Simulation summary

Ag2SrO2 (I41/amd, No. 141) by r²SCAN with spin–orbit coupling → Seebeck coefficient along a at zero doping and T = 900 K -370 uV/K, undoped c-axis Seebeck coefficient at 900 K -954 uV/K
Tl2Ni3S2 (R-3m, No. 166) by r²SCAN → bare plasma frequency ωpl 2.80 eV, Fermi-surface rms average of vF 3.13 ×10⁵ m/s, figure of merit ρ0λ 21.8 ×10⁻¹⁶ Ω m², lowest Drude plasma frequency 2.31 eV, max. plasma freq. 3.02 eV, ρ × λ (best axis) 19.1 ×10⁻¹⁶ Ω m²
B5CN4 (Immm, No. 71), spin-orbit: if heavy by r²SCAN with the coupling to phonons → Sommerfeld coefficient γ (r2SCAN, SOC-corrected where applicable) 1.44 mJ/(mol K²)
Ni4RhSc5 (P4/mmm, No. 123) by PBEsol+DMFT → largest long-lived d-shell local moment in the paramagnetic state 0.072 μ_B, largest instantaneous d-electron local moment 1.183 μ_B, quasi-particle mass in units of the bare band mass 1.141
NbAlBeMgN4 (Pc, No. 7) by r²SCAN → net magnetization 0.0 μB/atom
GaFe7 (I4/mmm, No. 139) by r²SCAN+DMFT at 600 K with a fixed double counting, paramagnetic → DMFT gap in the paramagnetic phase 0.0 eV, maximum root-mean-square z component of the instantaneous local moment in DMFT 2.60 μ_B, maximum persistent local moment μ_loc (one Cartesian component, paramagnetic DMFT) 2.31 μ_B
1T-ZrSe2 (P-3m1, No. 164), 300 K by r²SCAN+rVV10 → a-axis lattice thermal conductivity 11 W m-1 K-1, b-axis lattice thermal conductivity 11 W m-1 K-1, κ_lat (c axis) 2.2 W m-1 K-1
Ir9CrW2 (P4/mmm, No. 123) by r²SCAN → density of states at the Fermi level with spin-orbit coupling 0.51 per eV per atom, E_coh with spin-orbit coupling 6.66 eV atom⁻¹
Cr2Cs4S5 (P-1, No. 2) by r²SCAN+rVV10 → average Bader charge of Cs 0.79 e, average Bader charge of Cr 1.28 e, average Bader charge of S -1.15 e
NbK3Se4 (I-43m, No. 217) by HSE → ΔEf -1.2 eV atom⁻¹
Ba2VB2O6 (C2/m, No. 12) by r²SCAN+U → energy above hull (E_hull) 0.0 meV per atom, mass per unit volume 5.24 g/cm3
cubic InAs(100) covered by rhombohedral LaCuO2(01-12) by r²SCAN+rVV10 with HSE06 band edges → valence band offset of LaCuO2 with respect to InAs -1.63 eV, conduction band offset of LaCuO2 with respect to InAs 1.90 eV
Ga2CaBa (Pnma, No. 62) by r²SCAN → Ca quadrupolar coupling constant CQ (absolute value) 3.20 MHz, position of the highest-frequency peak in the calcium NQR spectrum 0.646 MHz, Vzz at the Ga nucleus 5.59 ×10²¹ V/m², ηQ(Ga) 0.71, Ga quadrupolar coupling constant CQ (absolute value) 23.1 MHz, position of the highest-frequency peak in the gallium NQR spectrum 12.5 MHz
AlLa2N3 (C2/c, No. 15), negative charge carriers (e⁻) by r²SCAN with spin–orbit coupling → 300 K Seebeck coefficient when doped to 1e+18 carriers per cubic centimeter -570 uV/K, 300 K Seebeck coefficient when doped to 1e+19 carriers per cubic centimeter -373 uV/K, 300 K Seebeck coefficient when doped to 1e+20 carriers per cubic centimeter -186 uV/K, 300 K Seebeck coefficient when doped to 1e+21 carriers per cubic centimeter -58 uV/K
Ti2Cu3/Ge(100) stack by r²SCAN → areal energy density of the interface -0.30 J/m^2
Ge, hydrogen interstitial migration, 1+ charge state by r²SCAN → migration barrier for 3D percolation 0.59 eV
Mo15S19 (P63/m, No. 176) by HSE → size of the largest magnetic moment inside any molybdenum atomic sphere 0.16 μ_B
a-Ta0.7Ga0.3O2.2/4H-SiC interface by r²SCAN with hybrid band edges (remark: a learned potential made the glass; this method failed a lab check: barrier for electrons) → conduction band offset (CBO, Ta0.7Ga0.3O2.2 minus 4H-SiC) 0.541 eV
Cr2InCaO8 (I-4m2, No. 119) by r²SCAN+U → energy separation to the next valence band of the same spin 1.80 eV
a-Al2O3 with a Ba metal gate by r²SCAN with HSE06 band edges (remark: a learned potential made the glass; doubtful) → p-SBH 5.02 eV
Ta2Nb2CN (P3m1), -1% biaxial strain in the (11-20) plane by HSE → calculated energy gap 0.0 eV
K3LuP2O8 (P21/m, No. 11) by r²SCAN → energy above hull (E_hull) 0.0 meV per atom, cohesive energy (E_coh) 5.40 eV atom⁻¹, mass per unit volume 4.19 g/cm3
IrRuMnNb (F-43m, No. 216), +1% (111) biaxial strain, out-of-plane dimension fixed by PET-OMat-S (machine-learned potential) (remark: without LO-TO splitting) → highest-frequency Γ mode without LO–TO splitting 211 cm-1
ZnCo2Y6 (Immm, No. 71) by r²SCAN → elastic stiffness constant C11 85.2 GPa, elastic stiffness constant C12 36.1 GPa, elastic stiffness constant C13 39.6 GPa, elastic stiffness constant C22 79.8 GPa, elastic stiffness constant C23 33.5 GPa, elastic stiffness constant C33 90.8 GPa
NH6VP2O6 (Cmc21, No. 36) by r²SCAN+U+rVV10 → energy above hull (E_hull) 0.0 meV per atom, mass per unit volume 2.48 g/cm3
In3P2As (C2/m, No. 12) by GGA-PBEsol → average In-site bond length (4 nearest neighbors) 2.647 angstrom
Ce2CdO2Se2 (P42/nmc) by r²SCAN → logarithmic volume derivative of the magnetic moment 0.06, bulk modulus (K) 67.4 GPa
Y3GaN (Pm-3m) by r²SCAN → temperature coefficient of resistance (TCR) at 300 K 0.38 % per K, resistivity ρ at T = 77 K 3.9 μΩ-cm, resistivity of a 8 nm nanowire along the most favorable of the three axes at 300 K 55 μΩ-cm, current-weighted MFP at 300 K 8.6 nm, Drude relaxation time at 300 K 17 fs, κel at 300 K from the Wiedemann–Franz relation 27 W m-1 K-1
Al2Nb (Cmmm, No. 65), (311) face, slab: large by RPBE → RPBE adsorption energy of H -0.55 eV
NaN3 (C2/m) by evGW@r²SCAN → calculated lowest direct band-gap energy E_dir 8.925 eV
YScIn2 (P4/mmm) by r²SCAN → In 5p electron count per atom (filled states) 2.3, EF-referenced center of mass of the occupied In 5p partial DOS -2.33 eV
CaNi4B (P6/mmm) by r²SCAN → frequency of the highest phonon mode 642 cm-1, average phonon frequency ⟨ω⟩ 246 cm-1, Debye temperature from the mean lattice vibrational frequency 472 K, width of the largest phonon bandgap 153 cm-1, zero-point energy correction 45.7 meV per atom, constant-volume specific heat (Cv, 298 K) 0.456 J g⁻¹ K⁻¹